First-principles data

At the r²SCAN level, Mg3(SO4)2(OH)2 [P43212] shows a magnetization M of 0.00 μB per atom.
At the r²SCAN level, Th3Os2Ir2Si4 [Immm] shows a magnetization M of 0.00 μB per atom.
At the r²SCAN level, Zr3Mn2Al6 [Pmmn] shows a magnetization M of 0.00 μB per atom.
At the HSE level, the (10-11) surface of rhombohedral Mn3Ga4 intermetallic [No. 166] (10.6-Å-thick slab) shows a magnetization M of 1.65 μB per atom.
According to mBEEF, orthorhombic CrCo5 intermetallic [No. 38] (remark: doubtful) has a magnetization M of 0.90 μB per atom.
According to HSEsol, trigonal Be6Al4Si8C11N4 [No. 156] has a magnetization M of 0.00 μB per atom.
According to r²SCAN, tetragonal Fe3Co4Al intermetallic [No. 123] has a magnetization M of 1.87 μB per atom.
According to r²SCAN, hexagonal Cr2As (chromium arsenide) [No. 189] has a magnetization M of 0.27 μB per atom.
According to GGA-PBEsol, trigonal Ba3SrRh2O9 (barium strontium rhodium oxide) [No. 164] has a magnetization M of 0.27 μB per atom.
At the r²SCAN level, rhombohedral Ag16RuTa15O48 (silver ruthenium tantalum oxide) [No. 148] shows a magnetization M of 0.00 μB per atom.
According to r²SCAN, SrMnSn2O7 [Ama2] has a magnetization M of 0.27 μB per atom.
At the r²SCAN level, YMg14Nb [Amm2] shows a magnetization M of 0.00 μB per atom.